Calculated properties

formula & space group & system & method & remark & result \\
\hline
Mo$_3$AlGa$_2$Sb$_3$ & Fmm2, orthorhombic & biaxially strained by -2.4% in the (100) plane, cell otherwise fixed & PET-OMAD-S (machine-learned potential) & - & E$_{strain}$ 25.45 meV/atom; average in-plane stress (tensile positive) -10.89 GPa \\
Ag2AlBO4 & I-4 & - & r2SCAN + spin-orbit coupling & The undoped crystal's own electrons and holes change the coefficient by 10 μV/K or more up to 10¹⁸ per cm³ at 900 K, and the second set's often at heavier doping and lower temperature too. Those values hang on the gap, and on giving electrons and holes the same relaxation time. r2SCAN usually makes a gap too narrow. HSE06 gives these bands a gap of 2.44 eV; The holes are so heavy that they may hop rather than move in bands, which the calculation assumes & σ/τ (undoped, 900 K) 0.0083 ×10¹⁸ per Ω m s \\